First-principles data

We ran DFT-PBEsol on Cd4Se2STe [Cm] and found that its Cd4Se3Te–Cd4S3Te mixing energy (Cm endmembers as reference) is 3.442 meV per atom. When YbRh2Ge2 [I4/mmm] is calculated with DFT (r2SCAN), the lightness (L*) is 76, the CIE 1976 a* coordinate is 2, the b* is 7 and the chroma (C*_ab) is 8. When tetragonal Ti2Co5ZnB2 [P4/mbm] is calculated with DFT (r2SCAN), the Drude plasma energy ħΩ_p is 2.37 eV, the root mean square (RMS) electron velocity on the Fermi surface is 2.84 ×10⁵ m/s, the ρλ is 28.0 ×10⁻¹⁶ Ω m², the lowest plasma frequency ω_p is 0.95 eV, the max. plasma freq. is 3.88 eV and the product of bulk resistivity and mean free path (ρ_0λ) along the optimal axis is 11.2 ×10⁻¹⁶ Ω m². When tetragonal FePd3Ni4 [I4/mmm] is calculated with PET-OMat-S (machine-learned potential), the Voigt–Reuss–Hill shear modulus is 76.32 GPa, the aggregate Young's modulus Y (VRH) is 199.7 GPa, the elastic stiffness constant C11 is 241.3 GPa, the elastic stiffness constant C12 is 140.6 GPa, the elastic stiffness constant C13 is 142.9 GPa and the elastic stiffness constant C33 is 225.9 GPa. We ran hybrid DFT (HSE06) on TiRu2Ni [P4/mmm] and found that its electronic density of states near the Fermi level (within about 0.2 eV) is 0.678 states/eV per atom and its Fermi velocity averaged over the Fermi surface is 5.896 10⁵ m/s. When tetragonal ZrWRh6 [P4/mmm] is calculated with DFT (r2SCAN), the absorptive part of the interband relative permittivity at 3 eV is 30 and the absorptive part of the interband relative permittivity at 5 eV is 11. When monoclinic Li3Sc2NpSe6 [C2/m] is calculated with hybrid DFT (HSE06), the theoretical min. direct gap is 1.62 eV. We ran r²SCAN+U on monoclinic Ta2VO6 [C2/m] (at a temperature of 600 K) and found that its phonon frequency below which 50% of the heat is carried is 63 cm-1 and its phonon frequency below which 90% of the heat is carried is 447 cm-1. When CaZn7O8 [P3m1] is calculated with DFT (r2SCAN), the average Bader volume per Ca atom is 12.2 Å³, the average Bader volume per Zn atom is 10.8 Å³ and the average Bader volume per O atom is 13.8 Å³. We ran r²SCAN+U on cubic Ba2MgFeO6 [Fm-3m] and found that its volume-normalized absorption cross section of a small nanosphere in water (400–700 nm) is 18 μm²/μm³ and its volume-normalized absorption cross section of a small nanosphere in water (700–1350 nm) is 3.2 μm²/μm³. When Y2Ti3Sn4 [Pnma] is calculated with DFT (r2SCAN), the volume is 22.6 Å³/atom. When tetragonal AgCuGa4 [P4/mmm] is calculated with DFT-PBEsol, the volume is 17.2 Å³/atom. When monoclinic ScTi5Zn6 [C2/m] is calculated with DFT (r2SCAN), the max. atomic-sphere spin moment m_s is 0.84 Bohr magnetons. When monoclinic TaRh2Pt4 [C2/m] is calculated with DFT (r2SCAN), the principal component of the electric field gradient at the rhodium site is -2.35 ×10²¹ V/m² and the asymmetry parameter of the electric field gradient at Rh is 0.14. We ran r²SCAN with HSE06 band edges on a silicon monovacancy (V_Si) in wurtz-kesterite Ag2ZnSiS4 (growth conditions giving the lowest defect formation energy) (remark: further charges may be stable) and found that its E_f(q = +3, E_F = E_VBM) is 1.58 eV, its E_f(q = +2, E_F = E_VBM) is 0.64 eV, its E_f(q = +1, E_F = E_VBM) is 1.42 eV, its E_f(q = 0, E_F = E_VBM) is 2.36 eV, its E_f(q = -1, E_F = E_VBM) is 3.77 eV and its E_f(q = -2, E_F = E_VBM) is 5.58 eV. We ran DFT (r2SCAN) on SrBiTi2O6 [Fm-3m] and found that its plasma energy (minimum over polarisation directions) is 3.76 eV, its ratio of the second-largest to the largest principal plasma energy is 1, its fraction of incident solar radiation absorbed by a flat surface is 63 %, its visible light transmission (VLT) at 10 nm film thickness is 90 %, its Q_LSP (−ε′/ε″) at 633 nm is 0.00 and its reflectivity R(λ = 633 nm) is 9 %. We ran r²SCAN + spin-orbit coupling on holes in thortveitite-type Ca2As2O7 [C2/m] and found that its maximum S²σ/τ at room temperature is 16 ×10¹⁰ W/(m K² s), its maximum S²σ/τ at 600 K is 23 ×10¹⁰ W/(m K² s) and its maximum S²σ/τ at 900 K is 23 ×10¹⁰ W/(m K² s). We ran DFT (r2SCAN) on monoclinic MgZr3Ti [C2/m] and found that its absorptive part of the interband relative permittivity at 3 eV is 15 and its absorptive part of the interband relative permittivity at 5 eV is 6.2. We ran DFT (r2SCAN) on B3 BeSe (under +1.5% shear between [001] and [110]) and found that its lowest ω_opt(Γ) (< 0 if imaginary) is 487.4 cm-1, its average lattice thermal conductivity at room temperature is 101.8 W m-1 K-1 and its orientation-averaged phonon thermal conductivity at room temperature for isotopically pure material is 245.5 W m-1 K-1. We ran MACE-MPA-0 (machine-learned potential) on RbFeO6Cl [P312] and found that its lowest ω_opt(Γ) (< 0 if imaginary) is 52.93 cm-1. We ran r²SCAN with HSE06 band edges on a beryllium monovacancy (V_Be) in tetragonal Cd3BeS4 [I-42m] (remark: further charges may be stable) and found that its transition level (+2/0) above E_v is 0.61 eV, its transition level (+2/0) below E_c is 2.09 eV, its double acceptor level (−1/−2) above E_v is 1.33 eV and its double acceptor level (−1/−2) below E_c is 1.38 eV. We ran r²SCAN+rVV10 on tetragonal CaLa2InO [P4/mmm] and found that its T_vis of a 10 nm film is 31 %, its spectral width of the indefinite-permittivity range is 0.00 eV and its mean imaginary dielectric constant ε₂ due to interband transitions at wavelengths of 800 to 2500 nm is 24. We ran rVV10 on monoclinic ZrTeSe4 [C2/m] and found that its B_0 is 33 GPa. We ran hybrid DFT (HSE06) on InS [Pnnm] and found that its magnetization M is 0.00 μB per atom. When cubic Tb4Sb3 [I-43d] is calculated with r²SCAN+rVV10, the unscreened Drude plasma energy is 2.37 eV, the lowest plasmon excitation energy is 15.30 eV, the solar energy absorption of an opaque layer is 54 %, the T_vis of a 10 nm film is 43 % and the mean imaginary dielectric constant ε₂ due to interband transitions at wavelengths of 800 to 2500 nm is 21. We ran r²SCAN+rVV10 on orthorhombic Cs2RbTlBi2 [Ibam] and found that its E_above_hull is 18 meV per atom, its crystal binding energy relative to isolated atoms is 2.09 eV/atom, its density ρ is 5.75 g/cm^3 and its heat of formation with spin-orbit effects included is -0.470 eV/atom. We ran r²SCAN+U on orthorhombic V2O3 [Iba2] and found that its max. atomic-sphere spin moment m_s is 1.54 Bohr magnetons, its avg. spin splitting (VBM − 1 eV to VBM) is 0.012 eV, its mean spin splitting ⟨ΔE_s⟩ of the empty bands (lowest 1 eV) is 0.019 eV and its energy of the lowest competing magnetic order relative to the lowest altermagnetic order is 0.7 meV per magnetic atom. Measurements on V2O3 (monoclinic, C2/c) find an ordered moment of 1.25 μB (for V, antiferromagnetic phase). When tetragonal Cu3NbS4 [I-4] is calculated with DFT (r2SCAN), the magnetization M is 0.00 μB per atom. We ran DFT (r2SCAN) on normal spinel Mg2SnO4 [Fd-3m] (at 300 K) and found that its 3rd-order/2nd-order force ratio in percent for thermal displacements with classical statistics is 17, its percent 4-phonon contribution to τ⁻¹ of heat-carrying phonons is 3 and its wave-like tunneling share of κ_L in percent is 4. When an oxygen interstitial (O_i) in cubic Cu2O [Pn-3m] is calculated with r²SCAN with HSE06 band edges (remark: further charges may be stable), the reorganisation energy λ for hole capture by a centre of charge -1 is 0.05 eV and the PL FWHM (300 K, hole capture, initial charge -1) is 0.12 eV. We ran r²SCAN+U+rVV10 on RbSnVBr6 [P312] and found that its theoretical min. direct gap is 0.66 eV and its theoretical SOC-corrected band gap is 0.60 eV. When tetragonal Mg3Ta3Pd4 [P4/mmm] (spin-orbit: if heavy) is calculated with the bands' velocities (r²SCAN, with PBEsol's spin-orbit correction), the unscreened free-carrier plasma energy (r2SCAN meta-GGA, any SOC correction included) is 4.47 eV.